DFT results

tetragonal HfTiAg (space group P4/nmm, tetragonal) was studied in HSE06, where its unit cell volume (Z = 2) equals 113.0 Å³.
Ba2CoReO6 (space group Fm-3m) was studied in SevenNet-0 (machine-learned potential), where its conventional cell volume (Z = 4) equals 550.1 Å³.
Within PBEsol, cubic CdPtSn (space group F-43m, cubic) is found to have a unit-cell volume of 255.8 Å³ and a number of formula units Z of 4.
trigonal PbBeZn2Te4 (space group P3m1, trigonal) was studied in HSE06, where its volume of the conventional unit cell (Z = 1) equals 245.9 Å³.
Within r2SCAN, hexagonal LaCu3Zn2 (space group P6/mmm, hexagonal) is found to have a unit cell volume (Z = 1) of 98.88 Å³.
Within vdW-DF-cx, L12 Fe3Pt (space group Pm-3m, cubic) is found to have a conventional cell volume of 49.76 Å³, a number of atoms in the cell of 4 and a volume per atom of 12.44 Å³.
Within PET-OMat-S (machine-learned potential), monoclinic PdAu2Sn4 (space group C2/m, monoclinic) is found to have a volume of the unit cell (14 atoms) of 333.9 Å³.
Within r2SCAN+D3(BJ), BiS2 (space group C2/m) is found to have a unit cell volume (24 atoms) of 575.5 Å³ and a volume per atom of 23.98 Å³.
hexagonal MoGe2 (space group P6_222, hexagonal) was studied in PBEsol, where its unit cell volume (Z = 3) equals 133.5 Å³.
Within revPBE+D3, cubic NbFeSb (space group F-43m, cubic) is found to have a unit cell volume of 201.8 Å³ and a number of atoms in the cell of 12.
InGa3N4 (space group Pc) was studied in PET-OMat-S (machine-learned potential), where its unit cell volume equals 204.0 Å³ and its number of atoms in the cell equals 16.
Ge3SeTe2 (space group C2/c) was studied in r2SCAN, where its unit-cell volume equals 604.0 Å³ and its number of atoms in the cell equals 24.
Na3SbS4 (space group I-43m) was studied in r2SCAN, where its volume of the unit cell equals 367.8 Å³ and its number of formula units Z equals 2.
Within PBEsol, tetragonal Rb2K2Na4SeS3 (space group I4mm, tetragonal) is found to have a cell volume V of 651.0 Å³ and a number of formula units Z of 2.
Within revPBE, hexagonal YTe (space group P-6m2, hexagonal) is found to have a volume of the unit cell of 60.11 Å³ and a number of formula units Z of 1.
cubic SnP (space group F-43m, cubic) was studied in PBEsol, where its unit-cell volume (8 atoms) equals 229.1 Å³.
tetragonal CaPbTe2 (space group P4/mmm, tetragonal) was studied in PET-OMAD-S (machine-learned potential), where its unit cell volume equals 130.0 Å³ and its number of atoms in the cell equals 4.
Within r2SCAN, monoclinic Sc5AlN6 (space group P2/m, monoclinic) is found to have a unit cell volume (Z = 1) of 130.7 Å³.
hexagonal AlS (space group P6_3/mmc, hexagonal) was studied in LDA, where its volume of the conventional unit cell equals 166.3 Å³ and its number of atoms in the cell equals 8.
Within MACE-MPA-0 (machine-learned potential), monoclinic PbRu3O8 (space group C2/m, monoclinic) is found to have a cell volume V of 286.8 Å³, a number of atoms in the cell of 24 and a volume per atom of 11.95 Å³.
Within r2SCAN, orthorhombic KCrCl3 (space group Pnma, orthorhombic) is found to have a volume of the conventional unit cell of 485.4 Å³ and a number of formula units Z of 4.
hexagonal LaAuSn (space group P6_3mc, hexagonal) was studied in r2SCAN, where its volume of the conventional unit cell (6 atoms) equals 158.3 Å³ and its volume per atom equals 26.39 Å³.
Within r2SCAN+U, trigonal TlPbUCl6 (space group P-31c, trigonal) is found to have a unit cell volume of 634.9 Å³ and a number of atoms in the cell of 18.
YGaN2 (space group R-3m) was studied in PBEsol, where its unit cell volume (hexagonal axes) equals 141.7 Å³ and its number of atoms in the cell equals 12.
NiCuAl2 (space group P4/mmm) was studied in PET-OMAD-S (machine-learned potential), where its unit cell volume equals 49.05 Å³ and its number of formula units Z equals 1.
YSeF (space group C2/m) was studied in PET-MAD-S 1.6 (machine-learned potential), where its cell volume equals 254.4 Å³ and its number of atoms in the cell equals 12.
Within HSE06, cubic Cd3HgS4 (space group Pm-3m, cubic) is found to have a unit-cell volume of 163.7 Å³ and a number of formula units Z of 1.
Within r2SCAN+rVV10, cubic Ru2FeAl (space group Fm-3m, cubic) is found to have a unit cell volume of 207.8 Å³ and a number of formula units Z of 4.
trigonal Pb5Ge3O11 (space group P3, trigonal) was studied in PBE, where its cell volume (57 atoms) equals 1038 Å³.
cubic MgYPdAg (space group F-43m, cubic) was studied in r2SCAN+D3(BJ), where its volume of the conventional unit cell (16 atoms) equals 313.2 Å³.
Within r2SCAN+rVV10, orthorhombic Mg5SSe3Te (space group Imm2, orthorhombic) is found to have a unit cell volume (20 atoms) of 532.2 Å³.
cubic PdTe2 (space group Pa-3, cubic) was studied in PET-OMat-S (machine-learned potential), where its conventional cell volume equals 299.2 Å³, its number of atoms in the cell equals 12 and its volume per atom equals 24.93 Å³.